crystal, space group, case, theory, remark, result
Rb3Ag3Sb2, "R-3m, rhombohedral", -, PET-OMat-S+D3(BJ) (machine-learned potential), -, K0 20 GPa
TcSbO2F8 (010) surface, "P2_1/c, monoclinic", "terminated by O (out of SbOF2) over F, Tc, half a layer of O2F2, 2 F, 2 F, SbF2 (out of SbOF2) and SbOF2, from the bulk band edges", r2SCAN+rVV10, -, surface EA 5.44 eV
WCrCoIr, "Pmmm, orthorhombic", -, r2SCAN, -, "unsigned on-site spin magnetic moment (W, w/ SOC) 0.28 μ_B; unsigned on-site spin magnetic moment (Cr, w/ SOC) 2.05 μ_B; unsigned on-site spin magnetic moment (Co, w/ SOC) 0.93 μ_B; total spin magnetization with SOC 0.95 μB per formula unit"
HfSi2O6, "C2/c, monoclinic", conduction-band electrons, HSE06 with spin–orbit coupling, "The electrons are so heavy that they may hop rather than move in bands, which the calculation assumes", thermopower at 600 K for a doping level of 1e+18 cm⁻³ -806 uV/K; thermopower at 600 K for a doping level of 1e+19 cm⁻³ -608 uV/K; thermopower at 600 K for a doping level of 1e+20 cm⁻³ -409 uV/K; thermopower at 600 K for a doping level of 1e+21 cm⁻³ -211 uV/K